DFT results

At the LDA level, WMoS$_{4}$ (No. 187) shows a cell volume V of 101.1 Å³, a number of formula units Z of 1 and a volume per atom of 16.85 Å³.
According to SCAN, CoSc$_{3}$N (No. 221) (remark: doubtful) has a cell volume V (5 atoms) of 83.24 Å³.
According to r2SCAN, YNi2Ge2 (P4/nmm) has a cell volume V (Z = 2) of 157.4 Å³.
At the PBE level, ZrCl3 (P63/mcm) shows a cell volume V (Z = 2) of 277.3 Å³ and a volume per atom of 34.66 Å³.